r2SCAN with HSE06 band edges run on KCuZrSe3 in #63, potassium-on-copper antisite defect (K(Cu)), at the chemical potential limit most favorable to the defect finished: formation energy with the Fermi level at midgap = 3.14 eV